Simulation summary

DFT-r2SCAN run on VPd2Pt9 (No. 123) finished: N_3d(EF) of V in states/(eV·V atom) = 1.55, N_4d(EF) of Pd in states/(eV·Pd atom) = 1.08, N_5d(EF) of Pt in states/(eV·Pt atom) = 1.21
r²SCAN with HSE06 band edges run on La in contact with ZnS(110) (remark: this method failed a lab check: a barrier's change between two contacts on one III–V crystal; this method failed a lab check: a barrier's change between two nitrides or other such compounds on Si or Ge) finished: electron Schottky barrier = 0.83 eV, hole Schottky barrier = 2.53 eV
DFT-HSE06 run on LiBa2GaO4 (P21/m) finished: computed band gap = 5.2 eV
AM05 run on PdZn7 (No. 225), Al-on-Zn substitution (next to 12 Zn), 1 in 28 finished: DOS within ~0.4 eV of EF = 0.272 states/eV per atom
DFT-HSE06 run on magnesium indium oxide (No. 227), on the lattice of CdIn2O4 finished: computed minimum direct energy gap = 3.052 eV
DFT-r2SCAN run on Li3Ni4Ge4 (No. 217) finished: position of the reflectivity dip = 630 nm, reflectance at the dip = 43 %
HSE06+SOC run on Ge4Te3Se (R3m) finished: intrinsic electrical conductivity in the a direction divided by the relaxation time at 300 K = 0.0010 ×10¹⁸ per Ω m s, intrinsic electrical conductivity in the a direction divided by the relaxation time at 600 K = 0.16 ×10¹⁸ per Ω m s, intrinsic electrical conductivity in the a direction divided by the relaxation time at 900 K = 1.1 ×10¹⁸ per Ω m s, σc/τ (undoped, 300 K) = 0.0014 ×10¹⁸ per Ω m s, σc/τ (undoped, 600 K) = 0.17 ×10¹⁸ per Ω m s, σc/τ (undoped, 900 K) = 1.0 ×10¹⁸ per Ω m s
r²SCAN+rVV10 run on Au2SiS3 (Cmc21) finished: CBM effective mass = 0.47 m0
DFT-r2SCAN run on rhodium(III) oxide (No. 167) finished: first moment of the normalized rhodium partial phonon density of states = 253 cm⁻¹, first moment of the normalized oxygen partial phonon density of states = 520 cm⁻¹
HSEsol run on BaPt3Ag2 (No. 191) finished: computed band gap = 0.0 eV
DFT (LDA) run on TiZr4 (No. 166) finished: DOS within ~0.2 eV of EF = 1.731 states/eV per atom
r²SCAN+U run on ZnFeRhO4 (No. 74) finished: root-mean-square displacement of Zn along one axis at 298 K = 0.075 Å, root-mean-square displacement of Fe along one axis at 298 K = 0.071 Å, root-mean-square displacement of Rh along one axis at 298 K = 0.055 Å, root-mean-square displacement of O along one axis at 298 K = 0.071 Å
DD-RSH-CAM run on Ba4MgSi2N6 (No. 70), vacancy on the N sublattice, site 32h at 0.09 0.37 0.44 (remark: further charges may be stable) finished: (3+/2+) charge transition level above the VBM = 0.67 eV, (3+/2+) charge transition level below the CBM = 2.38 eV, (2+/+) charge transition level above the VBM = 1.22 eV, (2+/+) charge transition level below the CBM = 1.84 eV
DFT-r2SCAN run on Cs2TlIrF6 (No. 225) finished: heat of formation = -2.3 eV per atom
DFT-r2SCAN run on GeSi2 (No. 164), at 1 GPa finished: lowest optical-branch frequency at the BZ center (negative for an imaginary mode) = 79.41 cm⁻¹, κl,avg (300 K) = 82.56 W/(m·K), lattice contribution to the thermal conductivity normal to the c axis at 300 K = 89.42 W/(m·K), c-axis phonon thermal conductivity κph at T = 300 K = 68.82 W/(m·K), directionally averaged lattice thermal conductivity at 300 K without isotope scattering = 95.75 W/(m·K)
DFT-r2SCAN run on Cr7Te8 (C2/m) finished: computed band gap = 0.0 eV
r²SCAN+rVV10 run on LaYMo2N6 (No. 38) (remark: doubtful: it includes the strain energy of another functional's geometry) finished: heat of formation = -1.2 eV per atom
r²SCAN+rVV10 run on C6H6Cl2KNO3S (P21/c) finished: avg. Bader vol. (Cl) = 28.5 Å3
DFT-HSE06 run on C6H12BO4N2Br (No. 1) finished: computed band gap = 5.4 eV
r²SCAN+rVV10 run on YCl3·6H2O (No. 13) finished: Pugh's ductility index (B/G) = 2.44, speed of sound (longitudinal) = 4.48 km/s, vt = 2.31 km/s, average speed of sound = 2.58 km/s, characteristic Debye temperature Θ = 349 K, minimum lattice contribution to the thermal conductivity = 1.0 W/(m·K)
DFT-r2SCAN run on La2Cu3ZnAl4 (No. 115) finished: La 5d orbital occupancy per atom = 2.4, normalized first moment of the occupied La 5d projected density of states about EF = -2.01 eV, La 4f orbital occupancy per atom = 0.1, normalized first moment of the occupied La 4f projected density of states about EF = -1.61 eV, Cu 3d orbital occupancy per atom = 9.7, normalized first moment of the occupied Cu 3d projected density of states about EF = -3.29 eV
r²SCAN+rVV10 with HSE06 band edges run on RbYS2 (No. 166), Ba-on-Rb substitution, in the growth that favours it most finished: formation energy (EF = Eg/2) = -0.92 eV
MS2 run on Al (Fm-3m) finished: DOS within ~0.2 eV of EF = 0.386 states/eV per atom, average electron speed at the Fermi level = 15.04 10⁵ m/s
r²SCAN+SOC run on Na2CdSn (No. 194), CB electrons (remark: The undoped crystal's own electrons and holes change the coefficient by 10 μV/K or more up to 10²⁰ per cm³ at 300 K, up to 10²⁰ at 600 K and up to 10²⁰ at 900 K, and the second set's often at heavier doping and lower temperature too. Those values, of which some even have their sign reversed, hang on the overlap, and on giving electrons and holes the same relaxation time. r2SCAN can close a real gap) finished: maximum PF/τ at 300 K = 9.3 ×10¹⁰ W/(m K² s), maximum PF/τ at 600 K = 28 ×10¹⁰ W/(m K² s), maximum PF/τ at 900 K = 49 ×10¹⁰ W/(m K² s)
HSEsol run on Ti2Co3Ni (No. 166), Mn-on-Ti substitution, 1 in 8 finished: DOS spin polarization near EF = -23.59 %, net spin magnetisation per cell = 15.51 μ_B, highest spin magnetic moment among all atomic sites = 4.086 μ_B
DFT-r2SCAN run on double perovskite Sr2InTaO6 finished: Frohlich constant for electrons = 2.46, electron polaron binding energy = 172 meV, effective mass of the electron polaron = 1.2 m0, average longitudinal optical (LO) phonon energy = 68 meV
r²SCAN+rVV10 shifted to the HSE06 gap run on BaCuSbSe3 (No. 55) finished: computed absorption threshold measured from the band-gap energy = 0.33 eV, absorption threshold for vertical transitions at α = 10 μm⁻¹ = 2.38 eV, α at 589 nm (direct transitions only) = 3.0 per μm, theoretical maximum power conversion efficiency of a 0.5 μm thick solar cell from direct absorption = 20.7 %
r²SCAN+SOC run on VO(AsO4) (Pnma), electrons (remark: The electrons are so heavy that they may hop rather than move in bands, which the calculation assumes) finished: maximum PF/τ at 300 K = 9.2 ×10¹⁰ W/(m K² s), maximum PF/τ at 600 K = 12 ×10¹⁰ W/(m K² s), maximum PF/τ at 900 K = 12 ×10¹⁰ W/(m K² s)
r²SCAN+U run on Co3O2F4 (No. 2) finished: elastic constant C45 = -6.3 GPa, elastic constant C46 = -7.6 GPa, elastic constant C56 = 23.6 GPa
r²SCAN+rVV10 run on As2Te3(100) covered by tetragonal PbTiO3(100) finished: work of separation per unit area = 0.29 J/m², shortest film–substrate distance = 2.99 Å, interface dipole barrier = 0.36 eV
DFT-r2SCAN run on Er3CuAl3Si2 (10-10) surface (No. 189) finished: surface energy per unit area = 1.3 J/m²
r²SCAN+rVV10 run on K2NaSbS4 (No. 121) finished: heat of formation = -1.0 eV per atom